Compound, Space group, Functional, Remark, Result
La6PtSe2S3, #12, r²SCAN+rVV10, -, energy above hull (E_hull) 29 meV/atom; cohesive energy 6.01 eV/atom; electronic density of states at the Fermi level N(E_F) 0.47 per eV per atom; Sommerfeld parameter γ from the bare DOS at E_F 13.2 mJ/(mol K²); crystal density 6.65 g/cm^3; formation energy with SOC -2.165 eV/atom
La3Fe2Cu2Si4, Immm, r2SCAN, -, energy above hull (E_hull) 49 meV/atom; cohesive energy 4.91 eV/atom; electronic density of states at the Fermi level N(E_F) 0.49 per eV per atom; Sommerfeld parameter γ from the bare DOS at E_F 12.8 mJ/(mol K²); crystal density 5.97 g/cm^3
Bi2Ge2S5, #62, "PET-MAD, harmonic, at constant volume, on a structure that the potential relaxed and DFT didn't", -, "constant-volume heat capacity C_V at 298 K (MLIP, harmonic approximation) 211.5 J/(mol K)"
(ZnO)0.773(In2O3)0.227 glass, -, r²SCAN+rVV10, a learned potential made the glass, vibrational entropy (300 K) 2.83 k_B per atom; zero-point vibrational energy (ZPVE) 57.8 meV/atom
LiYCuIn, #216, r2SCAN, -, energy above hull (E_hull) 0.0 meV/atom; cohesive energy 3.43 eV/atom; electronic density of states at the Fermi level N(E_F) 0.16 per eV per atom; Sommerfeld parameter γ from the bare DOS at E_F 1.52 mJ/(mol K²); crystal density 6.19 g/cm^3
ScFe4Zn8, #139, r2SCAN, -, energy above hull (E_hull) 94 meV/atom; cohesive energy 2.71 eV/atom; electronic density of states at the Fermi level N(E_F) 0.59 per eV per atom; Sommerfeld parameter γ from the bare DOS at E_F 17.9 mJ/(mol K²); crystal density 7.10 g/cm^3
MgTiIrPt, I-4m2, PBEsol+DMFT, -, Sommerfeld coefficient 2.952 mJ/(mol K²)
Heusler Ru2TaAl, #225, r2SCAN, -, energy above hull (E_hull) 0.0 meV/atom; cohesive energy 6.87 eV/atom; electronic density of states at the Fermi level N(E_F) 0.01 per eV per atom; Sommerfeld parameter γ from the bare DOS at E_F 0.08 mJ/(mol K²); crystal density 11.73 g/cm^3; formation energy with SOC -0.836 eV/atom
FeCo8Ni3, P-31m, PBEsol+DMFT, -, Sommerfeld coefficient 185.2 mJ/(mol K²)
Sc4RhCu3, #123, PBEsol+DMFT, -, Sommerfeld coefficient 13.760 mJ/(mol K²)
Ti2NbRh, #123, r2SCAN, -, energy above hull (E_hull) 49 meV/atom; cohesive energy 5.76 eV/atom; electronic density of states at the Fermi level N(E_F) 1.02 per eV per atom; Sommerfeld parameter γ from the bare DOS at E_F 9.64 mJ/(mol K²); crystal density 7.59 g/cm^3
Sc2Au8Zn, #71, r2SCAN, -, energy above hull (E_hull) 55 meV/atom; cohesive energy 3.86 eV/atom; electronic density of states at the Fermi level N(E_F) 0.36 per eV per atom; Sommerfeld parameter γ from the bare DOS at E_F 9.2 mJ/(mol K²); crystal density 14.51 g/cm^3; formation energy with SOC -0.515 eV/atom
Mg5Ag4Ga4, #87, r2SCAN, -, energy above hull (E_hull) 112 meV/atom; cohesive energy 2.48 eV/atom; electronic density of states at the Fermi level N(E_F) 0.33 per eV per atom; Sommerfeld parameter γ from the bare DOS at E_F 10.0 mJ/(mol K²); crystal density 5.61 g/cm^3
Sr3MgAs6O18I2, P3, "r²SCAN+rVV10, harmonic", -, "upper bound over lower bound of the lowest forbidden phonon frequency range (DFT-r2SCAN, 1 if there is none) 1; phonon zero-point energy computed with the r2SCAN functional 75.0 meV/atom; S_vib(298 K, r2SCAN) 558 J/(mol K)"
Au2SnSb, #47, r2SCAN, -, energy above hull (E_hull) 30 meV/atom; cohesive energy 3.22 eV/atom; electronic density of states at the Fermi level N(E_F) 0.44 per eV per atom; Sommerfeld parameter γ from the bare DOS at E_F 4.12 mJ/(mol K²); crystal density 11.39 g/cm^3; formation energy with SOC -0.056 eV/atom
Sr2Pd4InBi3, #115, r²SCAN+rVV10, -, energy above hull (E_hull) 50 meV/atom; cohesive energy 3.84 eV/atom; electronic density of states at the Fermi level N(E_F) 0.51 per eV per atom; Sommerfeld parameter γ from the bare DOS at E_F 12.1 mJ/(mol K²); crystal density 9.12 g/cm^3; formation energy with SOC -0.611 eV/atom